Simulation summary

Formula & Method & Unit cell volume [Å³] & Number of atoms in the cell \\
\hline
cubic vacancy-ordered double perovskite Rb$_{2}$SnI$_{6}$ & GGA-PBEsol & 1506 & 36 \\